Calculated properties

## CuTaCo2 [P4/mmm]
PBE results
total spin moment: 0.26 μB per formula unit

## CsAsSO6 [P21/m]
r²SCAN+rVV10 results
magnetic moment: 0.00 μB/formula unit

## Y4InN3 [P63/mmc]
r2SCAN results
total magnetic moment: 0.00 μB per formula unit

## MnCrZr [Pm]
r2SCAN results
magnetic moment per formula unit: 0.02 μB

## Mn₃CdSe₂Te₂ [R3m]
PBEsol results
remark: not the ground state
total spin moment: 14.75 μB per formula unit

## FeAl (iron monoaluminide) [R-3m]
WC results
remark: not the ground state
total spin moment: 2.03 μB per formula unit

## Al₂HgSiAs₄ [I-4]
r²SCAN+rVV10 results
total spin moment: 0.00 μB per formula unit

## Sc₂Ge₂Te₅ [P-3m1]
r²SCAN+rVV10 results
magnetic moment: 0.00 μB/formula unit

## NaO₃ (sodium ozonide) [Imm2]
r2SCAN results
net magnetic moment per formula unit: 0.00 μB

## Fe₂MnSiGe [P2/m]
HSEsol results
remark: another spin order may be lower
magnetic moment: 8.59 μB/formula unit

## Al₂RhLi₃ [P4/mmm]
r2SCAN results
net moment: 0.00 μB per formula unit

## Sn₅Si [P1]
r2SCAN results
magnetic moment: 0.00 μB per formula unit

## Al₃BaSi [P4/nmm]
r2SCAN results
total spin moment: 0.00 μB per formula unit

## ZnLiNaBr₄ [Pna2₁]
r²SCAN+rVV10 results
total spin moment: 0.00 μB per formula unit

## FeK₂IO₆ [Fm-3m]
PBE results
magnetic moment per formula unit: 0.00 μB

## Zn₂CoO₃ [Cm]
PBEsol results
net magnetic moment: 0.00 μB/formula unit

## NiCoPCl [P3m1]
PBE results
remark: another spin order may be lower
net magnetic moment per formula unit: 1.94 μB

## TiCu [Pmma]
PBE results
total spin moment per formula unit: 0.38 μB

## PbTiB₂O₆ [R-3]
r²SCAN+rVV10 results
magnetic moment: 0.00 μB/formula unit

## NiPd2Ag2Al2 [I4/mmm]
r2SCAN results
magnetic moment: 0.00 μB/formula unit

## Ge₅As₄ [Pnma]
r2SCAN results
net magnetic moment per formula unit: 0.00 μB

## thortveitite-type cadmium pyrovanadate
SCAN results
net moment: 0.00 μB/formula unit

## Co2TiSnO6 [R3]
PBE results
remark: another spin order may be lower
net moment per formula unit: 6.0 μB

## Ti₄PdTe₈ [P-3m1]
r2SCAN results
remark: the magnetic order is undecided
total spin moment per formula unit: 0.00 μB